DFT results

formula; space group; functional; conduction-band effective mass 8° off the bc-plane normal [m_0]; electron effective mass along a direction 8° from [001] [m_0]; m_e*[010] [m_0]
Ca3Ge2P4; P21/c; r²SCAN; 0.36; 0.63; 1.7